{"formula": "Fe5Ga", "sg": "Cmmm", "xc": "MACE-MPA-0 (machine-learned potential)", "remark": "without LO-TO splitting", "ω_max(Γ) [cm^-1]": 280}
{"formula": "ErGa3", "sg": "Pm-3m", "xc": "DFT-r2SCAN", "bare conduction-electron plasma energy Ep [eV]": 7.32, "lowest bulk plasmon energy [eV]": 14.43, "−Re(ε)/Im(ε) at a wavelength of 633 nm": 0.37, "opaque-surface solar absorptance α_sol [%]": 28, "VLT (10 nm film) [%]": 11, "⟨ε2^inter⟩ (800–2500 nm)": 32}
{"formula": "hexagonal Li2O2", "sg": "P63/mmc", "xc": "DFT-r2SCAN", "electronic part of the relative permittivity (εel)": 2.88, "ε_ion": 5.74, "RI": 1.70, "birefringence δ": 0.303, "electronic zero-frequency reflectivity R(0)": 0.067, "optical polarizability [Å³ per formula unit]": 2.93}
{"formula": "FeH5Zr2", "sg": "P4/ncc", "xc": "DFT-r2SCAN", "maximum ρλ over the transport axes [×10⁻¹⁶ Ω m²]": 28.6}
{"formula": "Ba(C2H2O4)(C2O4)·2H2O", "sg": "C2/c", "case": "holes", "xc": "r2SCAN + SOC", "remark": "The holes are so heavy that they may hop rather than move in bands, which the calculation assumes", "maximum PF/τ at 300 K [×10¹⁰ W/(m K² s)]": 4.7, "maximum PF/τ at 600 K [×10¹⁰ W/(m K² s)]": 3.3, "maximum PF/τ at 900 K [×10¹⁰ W/(m K² s)]": 2.8}
{"formula": "ordered Hf0.75Ti0.25O2", "sg": "P-1", "case": "holes", "xc": "HSE06 + SOC", "300 K Seebeck coefficient when doped to 1e+18 carriers per cubic centimeter [μV/K]": 685, "300 K Seebeck coefficient when doped to 1e+19 carriers per cubic centimeter [μV/K]": 487, "300 K Seebeck coefficient when doped to 1e+20 carriers per cubic centimeter [μV/K]": 291, "300 K Seebeck coefficient when doped to 1e+21 carriers per cubic centimeter [μV/K]": 108}
{"formula": "R-3m SnSb2Te4(0001)/P-3m1 titanium disulfide (0001) interface", "xc": "r2SCAN+rVV10", "work per unit area to separate the interface into two free surfaces [J/m2]": 0.28, "minimum distance across the interface d_min [angstrom]": 3.40, "interfacial dipole [eV]": -0.85}
{"formula": "Cd2Na14O9", "sg": "P-3", "xc": "DFT-r2SCAN", "mean Na on-site force constant [N/m]": 65, "mean Cd on-site force constant [N/m]": 161, "mean O on-site force constant [N/m]": 106}
{"formula": "Br3CaIn", "sg": "R3m", "xc": "DFT-r2SCAN", "ΔHf [eV/atom]": -1.76}
{"formula": "ordered YIn0.5Ga1.5", "sg": "Fmmm", "xc": "DFT-r2SCAN", "real part of the dielectric function at 633 nm": 5.0, "absorptive part ε2 of the complex permittivity for 633 nm light": 18}
{"formula": "HfS6Zr2", "sg": "C2/m", "xc": "DFT-PBEsol", "calculated minimum direct band gap [eV]": 0.890}
{"formula": "Ba2O9SrTi3", "sg": "Cmm2", "xc": "DFT-r2SCAN", "refractive index for light polarized along the a axis": 2.385, "refractive index for light polarized along the b axis": 2.383, "refractive index for light polarized along the c axis": 2.265}
{"formula": "CaHfN6W2(110) surface", "sg": "C2/c", "xc": "DFT-r2SCAN", "surface energy γ [J/m2]": 1.11}
{"formula": "HoKMo2O8", "sg": "Pbcn", "xc": "DFT-r2SCAN", "remark": "4f levels left out", "dE_g/dP [meV/GPa]": -0.7, "calculated hydrostatic deformation potential of the gap (dE_g/dlnV) [eV]": 0.02, "calculated V(∂Eg^dir/∂V) [eV]": 0.02, "inverse volume compressibility [GPa]": 32.1}
{"formula": "Co2NiRuSi8", "sg": "P4/mmm", "case": "biaxial ε∥ = +1%, (001) plane", "xc": "PET-OMat-S (machine-learned potential)", "E_strained − E_unstrained [meV atom⁻¹]": 1.608, "mean biaxial stress (tension positive) [GPa]": 1.937}
{"formula": "Sc2MgCo2", "sg": "P4/m", "xc": "DFT-r2SCAN", "Co quadrupolar coupling magnitude [MHz]": 23.9, "frequency of the uppermost Co NQR line [MHz]": 5.10}
{"formula": "CuPtTi2", "sg": "P4/mmm", "xc": "DFT-r2SCAN", "ε2^inter(3 eV)": 13, "ε2^inter(5 eV)": 10}
{"formula": "MgSc2O4", "sg": "Fd-3m", "xc": "DFT-HSE06", "calculated bandgap [eV]": 5.69}
{"formula": "CsPZn", "sg": "P63/mmc", "xc": "DFT-r2SCAN", "electron band mass [mₑ]": 0.37}
{"formula": "Co6Ga2Y3", "sg": "Im-3m", "xc": "DFT-r2SCAN", "density of states at the Fermi energy [per eV per atom]": 0.97}
{"formula": "AsCeORu", "sg": "P4/nmm", "xc": "rev-vdW-DF2", "magnetic moment per atom [μ_B/atom]": 0.16}
{"formula": "CoGdSi", "sg": "P4/nmm", "xc": "DFT-r2SCAN", "5d orbital population per Gd atom (occupied states)": 2.3, "Gd 5d-band center vs. EF (occupied states) [eV]": -2.18, "4f orbital population per Gd atom (occupied states)": 7.0, "Gd 4f-band center vs. EF (occupied states) [eV]": -4.98, "3d orbital population per Co atom (occupied states)": 8.0, "Co 3d-band center vs. EF (occupied states) [eV]": -2.08}
{"formula": "MnNNi", "sg": "P2/m", "case": "SL with (m, n) = (1, 1)", "xc": "optB86b-vdW", "average DOS within approximately ±0.4 eV of the Fermi level [states/eV per atom]": 0.687, "spin polarization ratio near the Fermi energy [%]": -9.07, "maximum site-projected spin moment [μ_B]": 1.644}
{"formula": "As3B2In2Sb", "sg": "Fmm2", "case": "at 2 GPa", "xc": "DFT-r2SCAN", "average DOS within approximately ±0.2 eV of the Fermi level [states/eV per atom]": 0.040}
{"formula": "zinc-blende ZnS", "sg": "F-43m", "case": "+1% uniaxial strain along [001]", "xc": "PBEsol+U+D3(BJ)-ATM", "lowest optical phonon frequency at Γ (imaginary shown as negative) [cm^-1]": 293.3, "ε∞ (isotropic average)": 5.837, "mean long-wavelength refractive index": 2.416, "birefringence Δn (ne − no)": 0.011, "experiment": "unstrained ZnS (wurtzite, P63mc): size of the birefringence 0.02; unstrained ZnS (zincblende, F-43m): electronic permittivity 5.15; unstrained ZnS (β, cubic, F-43m): refractive index 2.368 (single crystal, at 589 nm)"}
{"formula": "Br2EuH2Yb", "sg": "P4mm", "xc": "DFT-r2SCAN", "magnetisation μ0M [T]": 0.67}
{"formula": "L-FMg2N", "case": "S(F) center", "xc": "r2SCAN with HSE06 band edges", "remark": "further charges may be stable", "number of unpaired spins in charge state 0": 1, "number of unpaired spins in charge state -1": 0.00}
{"formula": "MnO3Pb", "sg": "R-3", "xc": "DFT-PBEsol", "maximum site-projected spin moment [μ_B]": 2.418}
{"formula": "Hg3S3SeZn", "sg": "R3m", "xc": "Stillinger-Weber (force field)", "C44 [GPa]": 21.83, "νH": 0.348, "polycrystalline longitudinal sound velocity [km s⁻¹]": 3.844, "transverse elastic wave velocity in the polycrystal [km s⁻¹]": 1.857, "Debye characteristic temperature from elastic data [K]": 214.5}
{"formula": "AuCsNpTe3", "sg": "Cmcm", "xc": "r2SCAN+rVV10", "max. atomic-sphere spin moment ms [μ_B]": 3.36, "total energy of the lowest non-AM ordering minus that of the lowest AM ordering [meV per magnetic atom]": -5.6}
{"formula": "calcium pentahydridoaluminate (CaAlH5)", "sg": "P21/c", "xc": "DFT-r2SCAN", "root mean square displacement (RMSD) of Ca along the crystallographic a axis at 298 K [angstrom]": 0.101, "RMS atomic displacement (Ca, b axis, 298 K) [angstrom]": 0.108, "rms vibrational amplitude of calcium in the c direction at 298 K [angstrom]": 0.092, "root mean square displacement (RMSD) of Al along the crystallographic a axis at 298 K [angstrom]": 0.086, "RMS atomic displacement (Al, b axis, 298 K) [angstrom]": 0.102, "rms vibrational amplitude of aluminum in the c direction at 298 K [angstrom]": 0.082}
{"formula": "CaNi", "sg": "R-3m", "xc": "r2SCAN+rVV10", "L* value": 71, "a* value": 2, "yellowness (b*)": -5}